First-principles data

| Formula | Symmetry | Method | Magnetic moment per formula unit [μB] |
|---|---|---|---|
| CuReN2 | P63/mmc | r2SCAN | 0.00 |